Simulation summary

| compound | symmetry | functional | result |
|---|---|---|---|
| Li1 O2 Ru1 | C2/m | r2SCAN meta-GGA | volume of the unit cell 147.8 Å³; number of atoms in the cell 16 |
| Al1 Cd1 In1 O4 | R3m | SevenNet-0+D3(BJ) (machine-learned potential) | unit cell volume (hexagonal axes) 262.3 Å³; number of formula units Z 3 |
| Ba1 O6 Sc1 Sr1 Ti1 | F-43m | SevenNet-l3i5 (machine-learned potential) | cell volume V (40 atoms) 543.6 Å³ |
| Fe2 Ni1 Ru1 | P4/mmm | MACE-MPA-0 (machine-learned potential) | unit cell volume (Z = 1) 49.19 Å³ |
| monoclinic NiP2 | C2/c | PET-OMat-S (machine-learned potential) | volume of the unit cell (Z = 4) 179.0 Å³; volume per atom 14.92 Å³ |
| O6 Ru1 Sr2 Zr1 | Pmna | DFT (PBE) | volume of the conventional unit cell (20 atoms) 266.2 Å³ |
| Ag1 Ga1 Se4 Zn2 | Pm | PET-OMat-S (machine-learned potential) | volume of the unit cell (Z = 1) 199.5 Å³; volume per atom 24.94 Å³ |
| Cu1 Mn1 Ni6 | P4/mmm | DFT (PBEsol) | unit cell volume (Z = 1) 85.26 Å³ |